First-principles data

compound & space group & theory & result \\
\hline
monoclinic intermetallic SrPt$_{2}$In$_{2}$ & P2$_{1}$/m, no. 11 & DFT-r2SCAN & ρλ along the worst axis 31.8 ×10⁻¹⁶ Ω m² \\
orthorhombic K$_{2}$NiCl$_{3}$F & Immm, no. 71 & DFT-HSE06 & max. abs. magnetic moment per Ni atom (within atomic spheres) 1.69 Bohr magnetons \\